Formula  Symmetry  Functional  Result
Ba2BiV2O7(PO4)  P21/c  r2SCAN  electric field gradient Vzz at Bi -25.3 ×10²¹ V/m²; bismuth electric field gradient (EFG) asymmetry parameter 0.07; absolute value of the nuclear quadrupole coupling constant of bismuth 258 MHz; highest nuclear quadrupole resonance frequency of bismuth 43.0 MHz; electric field gradient Vzz at P -4.19 ×10²¹ V/m²; phosphorus electric field gradient (EFG) asymmetry parameter 0.47
Ta2V4Au3C3  C2/c  r2SCAN  electric field gradient Vzz at Ta 8.84 ×10²¹ V/m²; tantalum electric field gradient (EFG) asymmetry parameter 0.05; absolute value of the nuclear quadrupole coupling constant of tantalum 677 MHz; highest nuclear quadrupole resonance frequency of tantalum 145 MHz
LaRhCuGa2  P4/nmm  r2SCAN  electric field gradient Vzz at Cu -0.20 ×10²¹ V/m²; copper electric field gradient (EFG) asymmetry parameter 0.00; absolute value of the nuclear quadrupole coupling constant of copper 1.07 MHz; highest nuclear quadrupole resonance frequency of copper 0.536 MHz
Zr3Fe8Cu  R3m  r2SCAN  electric field gradient Vzz at Cu -0.32 ×10²¹ V/m²; copper electric field gradient (EFG) asymmetry parameter 0.00; absolute value of the nuclear quadrupole coupling constant of copper 1.68 MHz; highest nuclear quadrupole resonance frequency of copper 0.840 MHz
BaGaAlSe4  P4/nbm  r2SCAN+rVV10  electric field gradient Vzz at Ba 5.92 ×10²¹ V/m²; barium electric field gradient (EFG) asymmetry parameter 0.00; absolute value of the nuclear quadrupole coupling constant of barium 33.8 MHz; highest nuclear quadrupole resonance frequency of barium 16.9 MHz; electric field gradient Vzz at Ga -1.70 ×10²¹ V/m²; gallium electric field gradient (EFG) asymmetry parameter 0.00
MgIn2Sn5  Imm2  r2SCAN  electric field gradient Vzz at Mg 0.13 ×10²¹ V/m²; magnesium electric field gradient (EFG) asymmetry parameter 0.78; absolute value of the nuclear quadrupole coupling constant of magnesium 0.626 MHz; highest nuclear quadrupole resonance frequency of magnesium 0.172 MHz
KLa(NH2)4  C2/c  r2SCAN  electric field gradient Vzz at K 1.58 ×10²¹ V/m²; potassium electric field gradient (EFG) asymmetry parameter 0.45; absolute value of the nuclear quadrupole coupling constant of potassium 2.31 MHz; highest nuclear quadrupole resonance frequency of potassium 1.19 MHz; electric field gradient Vzz at La -4.94 ×10²¹ V/m²; lanthanum electric field gradient (EFG) asymmetry parameter 0.74
Y2ZrInO  P4/mmm  r2SCAN  electric field gradient Vzz at Zr -10.3 ×10²¹ V/m²; zirconium electric field gradient (EFG) asymmetry parameter 0.00; absolute value of the nuclear quadrupole coupling constant of zirconium 43.8 MHz; highest nuclear quadrupole resonance frequency of zirconium 13.1 MHz; electric field gradient Vzz at In -3.56 ×10²¹ V/m²
CaNiIn4  Pmma  r2SCAN  electric field gradient Vzz at Ca 1.71 ×10²¹ V/m²; calcium electric field gradient (EFG) asymmetry parameter 0.85; absolute value of the nuclear quadrupole coupling constant of calcium 1.69 MHz; highest nuclear quadrupole resonance frequency of calcium 0.334 MHz; electric field gradient Vzz at Ni -1.28 ×10²¹ V/m²; nickel electric field gradient (EFG) asymmetry parameter 0.87
Ca2WMoO6  P21/c  r2SCAN+U  electric field gradient Vzz at Mo 4.69 ×10²¹ V/m²; molybdenum electric field gradient (EFG) asymmetry parameter 0.52; absolute value of the nuclear quadrupole coupling constant of molybdenum 2.49 MHz; highest nuclear quadrupole resonance frequency of molybdenum 0.713 MHz
lutetium scandium oxide  P63/mmc  r2SCAN  electric field gradient Vzz at Lu 28.1 ×10²¹ V/m²; lutetium electric field gradient (EFG) asymmetry parameter 0.00; absolute value of the nuclear quadrupole coupling constant of lutetium 2373 MHz; highest nuclear quadrupole resonance frequency of lutetium 508 MHz; electric field gradient Vzz at Sc -4.61 ×10²¹ V/m²; scandium electric field gradient (EFG) asymmetry parameter 0.00
LiGaSiF6  P312  r2SCAN  electric field gradient Vzz at Li 0.029 ×10²¹ V/m²; lithium electric field gradient (EFG) asymmetry parameter 0.00; absolute value of the nuclear quadrupole coupling constant of lithium 0.028 MHz; highest nuclear quadrupole resonance frequency of lithium 0.014 MHz; electric field gradient Vzz at Ga -1.46 ×10²¹ V/m²; gallium electric field gradient (EFG) asymmetry parameter 0.00
LaFe2SiC  Cmcm  r2SCAN  electric field gradient Vzz at La -8.42 ×10²¹ V/m²; lanthanum electric field gradient (EFG) asymmetry parameter 0.65; absolute value of the nuclear quadrupole coupling constant of lanthanum 42.0 MHz; highest nuclear quadrupole resonance frequency of lanthanum 8.58 MHz; electric field gradient Vzz at Fe -4.17 ×10²¹ V/m²; iron electric field gradient (EFG) asymmetry parameter 0.98
Ag2Ge3Te4  C2/m  r2SCAN+rVV10  electric field gradient Vzz at Ag 2.66 ×10²¹ V/m²; silver electric field gradient (EFG) asymmetry parameter 0.55
BiCrO3  C2/c  r2SCAN+U  electric field gradient Vzz at Bi -34.1 ×10²¹ V/m²; bismuth electric field gradient (EFG) asymmetry parameter 0.14; absolute value of the nuclear quadrupole coupling constant of bismuth 348 MHz; highest nuclear quadrupole resonance frequency of bismuth 58.0 MHz
Hf2Nb3Ga4  P21/c  r2SCAN  electric field gradient Vzz at Hf 8.26 ×10²¹ V/m²; hafnium electric field gradient (EFG) asymmetry parameter 0.97; absolute value of the nuclear quadrupole coupling constant of hafnium 673 MHz; highest nuclear quadrupole resonance frequency of hafnium 129 MHz